Within r²SCAN, Pd13Sn9 (space group P3121) is found to have a density ρ of 10.47 g/cm3, a ΔE vs. competing phases of 23 meV atom⁻¹, a cohesive energy E<sub>c</sub> of 4.25 eV/atom and a total DOS at the Fermi energy of 0.35 per eV per atom.
Within r²SCAN, MgNb<sub>2</sub>O<sub>4</sub> (space group Pbcn) is found to have a net spin moment of 0.00 μB per atom.